Calculated properties

Compound, Space group, Method, Remark, G0W0 hole lifetime at 2 eV [fs], Hole IMFP at 2 eV (G0W0) [nm]
HfSc₃N₄, #65, G0W0 from r2SCAN, a lower bound, 32.9, 14.7